Calculated properties

Q: What does DFT (LDA) give for RhCu3Al8 [C2]?
A: The unit-cell volume (24 atoms) is 344.6 Å³.

Task: estimate the DFT-PBEsol result for Ca2MgNi4Al3 [P-4m2].
Answer: volume of the unit cell (10 atoms) 170.0 Å³

Q: What does PET-OMat-S (machine-learned potential) give for AlBSb2 [R3m, No. 160]?
A: The conventional cell volume (hexagonal axes, 12 atoms) is 289.8 Å³.

Task: estimate the DFT-PBEsol result for ScTaO4 [C2/c, No. 15].
Answer: unit-cell volume 260.7 Å³ and number of atoms in the cell 24

Q: What does DFT (r2SCAN) give for Si4C3Ge [Pmn21, No. 31]?
A: The cell volume V (16 atoms) is 200.1 Å³ and the volume per atom is 12.50 Å³.

Q: What does DFT-PBEsol give for KLaHfTiO6 [Pmm2, No. 25]?
A: The volume of the conventional unit cell (Z = 2) is 256.2 Å³.

Q: What does WC give for K5AuO2I2 [Pbam, No. 55]?
A: The unit cell volume is 545.7 Å³ and the number of formula units Z is 2.

Task: estimate the BLYP result for half-Heusler MnIrSn.
Answer: cell volume V (Z = 4) 243.8 Å³ and volume per atom 20.32 Å³